Calculated properties

1. Cl6 Na3 Y1 in R-3, No. 148: DFT (PBEsol) cell volume (hexagonal axes) 785.4 Å³, number of formula units Z 3, volume per atom 26.18 Å³
2. CeScGe in I4/mmm: DFT (r2SCAN) volume of the conventional unit cell (12 atoms) 301.9 Å³
3. Pt1 Se2 in R-3m, No. 166: r²SCAN+rVV10 cell volume (hexagonal axes, 18 atoms) 395.5 Å³
4. Re3AlSi3B2 in Amm2: DFT (r2SCAN) conventional cell volume 209.3 Å³, number of atoms in the cell 18
5. calcite-type MgCO3: PBE0 volume of the unit cell (hexagonal axes, Z = 6) 279.9 Å³
6. Te2O3F2 in P-1: r²SCAN+rVV10 conventional cell volume (14 atoms) 198.4 Å³
7. F11 Np2 Th1 in Ibam, No. 72: r²SCAN+U cell volume V 1024 Å³, number of atoms in the cell 56, volume per atom 18.28 Å³
8. Se1 Si1 in F222, No. 22: r²SCAN+rVV10 volume of the conventional unit cell (288 atoms) 7177 Å³
9. Mo1 W7 in P-4m2, No. 115: PET-OMat-S (machine-learned potential) volume of the unit cell 131.0 Å³, number of atoms in the cell 8
10. N1 O1 P1 in Pca2_1, No. 29: r²SCAN+rVV10 cell volume V 138.8 Å³, number of formula units Z 4
11. Cd1 Li2 Si1 Te4 in I-4, No. 82: PBEsol+D3(BJ) cell volume V 459.6 Å³, number of atoms in the cell 16
12. orthorhombic SrCuO2: MACE-MPA-0 (machine-learned potential) conventional cell volume 235.7 Å³, number of formula units Z 4
13. Cu1 Hg1 Se2 in I-42d, No. 122: DFT (r2SCAN) conventional cell volume (16 atoms) 388.3 Å³, volume per atom 24.27 Å³
14. Ge1 La1 N1 O2 in Imma, No. 74: MACE-MPA-0+D3(BJ) (machine-learned potential) unit cell volume 235.7 Å³, number of formula units Z 4
15. Sc3AlN4 in P21/m: DFT (r2SCAN) unit cell volume 171.0 Å³, number of formula units Z 2
16. SnSiO4 in P-6m2: DFT-LDA cell volume V 262.7 Å³, number of atoms in the cell 12, volume per atom 21.89 Å³
17. Mn2 O4 Y1 in I4_1/a, No. 88: DFT (PBE) (remark: not the ground state) cell volume V 319.3 Å³, number of atoms in the cell 28
18. Mg1 S2 Te1 Zn2 in Imm2, No. 44: DFT (r2SCAN) unit cell volume 282.1 Å³, number of atoms in the cell 12
19. Lu2 O8 Th1 W1 in I-4, No. 82: DFT (r2SCAN) cell volume V (Z = 2) 311.5 Å³
20. CsCl-type InY: PET-MAD-S 1.6 (machine-learned potential) unit cell volume (2 atoms) 52.96 Å³
21. As1 O3 Sc1 in R3m, No. 160: DFT (PBEsol) unit cell volume (hexagonal axes) 215.2 Å³, number of formula units Z 3
22. Ga7 Zn1 in Fm-3m, No. 225: DFT-LDA unit-cell volume 536.1 Å³, number of formula units Z 4
23. As1 B3 Sb2 in I-4m2, No. 119: DFT (PBEsol) conventional cell volume 197.4 Å³, number of atoms in the cell 12
24. Cl3 Ti1 in P-1, No. 2: r²SCAN+U+rVV10 unit cell volume (8 atoms) 192.8 Å³, volume per atom 24.10 Å³
25. Al2 La6 O1 in Fm-3m, No. 225: r²SCAN+rVV10 cell volume V (Z = 4) 1016 Å³, volume per atom 28.22 Å³
26. Co2 Fe1 Pt1 in Fm-3m, No. 225: DFT (r2SCAN) volume of the conventional unit cell (Z = 4) 202.2 Å³
27. Ag1 Ca2 Se4 Y1 in P2/m, No. 10: DFT (r2SCAN) volume of the conventional unit cell (Z = 1) 200.9 Å³, volume per atom 25.12 Å³
28. Ca2 Cd1 Pd2 in C2/m, No. 12: PET-OMAD-S (machine-learned potential) conventional cell volume 220.0 Å³, number of formula units Z 2, volume per atom 22.00 Å³
29. Si3 Sn1 in P-4m2, No. 115: DFT-LDA conventional cell volume 91.04 Å³, number of formula units Z 1, volume per atom 22.76 Å³
30. Ag1 Au2 La1 Pd2 in Imm2, No. 44: r²SCAN+SOC volume of the conventional unit cell 231.8 Å³, number of formula units Z 2
31. Ca4AgCuN2 in Amm2: MACE-MPA-0 (machine-learned potential) volume of the unit cell (Z = 2) 323.5 Å³
32. Re3 S6 Se4 W2 in Cm, No. 8: r²SCAN+D3(BJ) cell volume (Z = 2) 566.0 Å³, volume per atom 18.87 Å³